## SrPtAs2 (space group P2/m)
r2SCAN results
volume of the unit cell (4 atoms): 94.57 Å³
volume per atom: 23.64 Å³

## lead dioxide (PbO2) (space group I41/amd)
PBEsol results
volume of the conventional unit cell (12 atoms): 194.0 Å³

## Sr3Ga2O6 (space group R-3)
r2SCAN results
unit cell volume (hexagonal axes, 99 atoms): 1604 Å³

## Cs2CAs2 (space group I4/mmm)
r2SCAN results
cell volume V (10 atoms): 520.9 Å³

## ordered Al0.75In0.25N (space group Pm-3m)
PBEsol results
cell volume V: 76.89 Å³
number of atoms in the cell: 8

## InGa2Al2P5 (space group C222)
HSE06 results
unit cell volume (40 atoms): 854.5 Å³

## Pb2MnTeO6 (space group Fm-3m)
PBEsol results
remark: not the ground state
conventional cell volume: 521.5 Å³
number of formula units Z: 4

## Rb2Ca2SbBi (space group P4mm)
rev-vdW-DF2 results
unit cell volume: 251.9 Å³
number of formula units Z: 1

## K4CaBr6 (space group R-3c)
r2SCAN+rVV10 results
unit cell volume (hexagonal axes): 2200 Å³
number of atoms in the cell: 66
volume per atom: 33.34 Å³

## WMo3 (space group P4/mmm)
EAM (force field) results
unit cell volume: 63.02 Å³
number of formula units Z: 1
volume per atom: 15.76 Å³

## NiSnBr6 (space group R3)
rev-vdW-DF2 results
unit cell volume (hexagonal axes): 678.4 Å³
number of atoms in the cell: 24

## CaPd4In2 (space group P42/mnm)
PBEsol results
unit cell volume: 264.2 Å³
number of formula units Z: 2

## Sr2Gd2Ge2O (space group I4/mmm)
r2SCAN results
unit cell volume: 365.0 Å³
number of formula units Z: 2

## MgZnSiO4 (space group Imma)
AM05 results
unit-cell volume: 269.5 Å³
number of formula units Z: 4

## Pd5ZnSe (space group P4/mmm)
PET-OMat-S (machine-learned potential) results
unit cell volume (7 atoms): 112.3 Å³

## CoTi2O4 (space group I41/a)
r2SCAN+U results
conventional cell volume (28 atoms): 313.3 Å³
volume per atom: 11.19 Å³